Calculated properties

Compound & Symmetry & Method & Result \\
\hline
Mo2Si2O7 & P-31m, no. 162 & r²SCAN+U & cell volume V 146.4 Å³; number of formula units Z 1; volume per atom 13.31 Å³ \\
Cs4TeSeS4 & Cm, no. 8 & SevenNet-l3i5 (machine-learned potential) & cell volume 787.3 Å³; number of atoms in the cell 20 \\